First-principles data

Ge5 La8 Rh1 (I-4, No. 82) by r2SCAN => r2SCAN work of adhesion to Mg(0001) 1.31 J/m2